formula	symmetry	method	highest polar longitudinal frequency [cm-1]
orthorhombic Mg14FeCrO16	Pmmm	r²SCAN+U and HSE06	711
monoclinic iron(III) selenate	P2_1/c	r²SCAN+U and HSE06	991
rhombohedral Tl3SbS3	R3m	r²SCAN and r²SCAN+rVV10	332
monoclinic PdTeO3	P2_1/m	r²SCAN and r²SCAN+rVV10	728